DFT results

Within r2SCAN with spin-orbit coupling, I₆Na₂Pt [Fm3̄m, no. 225] is found to have a CB-edge spin splitting Δ_c from r2SCAN of 0.000 meV, a r2SCAN spin splitting at the valence band maximum of 0.000 meV, a CBM k-linear spin-splitting strength (r2SCAN+SOC) of 0.00 eV Å and a coefficient of the k-linear term in the valence-band-edge spin splitting calculated with r2SCAN of 0.00 eV Å.
Within r2SCAN with spin-orbit coupling, GeHg₂Li₂Te₅ [C2, no. 5] is found to have a CB-edge spin splitting Δ_c from r2SCAN of 4 meV, a Rashba coupling strength α_R at the bottom of the conduction band in r2SCAN of 0.32 eV Å, a fraction of the CBM spin texture along a single axis (r2SCAN) of 61 %, a r²SCAN-calculated overall uniaxial share of spin polarisation at the conduction band edge of 61 % and a valley splitting at the valence band maximum (r2SCAN) of 0.000 meV.